Calculated properties

MgPd9Bi2 in P4/mmm by r2SCAN => Pd 4d contribution to N(EF) in states per eV per Pd atom 0.22, Bi 6s contribution to N(EF) in states per eV per Bi atom 0.016, Bi 6p contribution to N(EF) in states per eV per Bi atom 0.16
monoclinic hafnium dioxide, Arᵢ diffusion, net charge 0 by HSE06 (remark: this method missed its lab check) => migration energy within the (1 0 0) plane 2.53 eV
Ge₄Se₃S in P1̄, triclinic, S-on-Ge antisite defect, atomic position 2i: 0.24, 0.87, 0.38 by HSE06 => E(0/-2) - E_VBM 0.68 eV, E_CBM - E(0/-2) 0.79 eV
Cu₂La₆SiGeSe₁₄ in P3, trigonal by PBEsol => compression modulus 57 GPa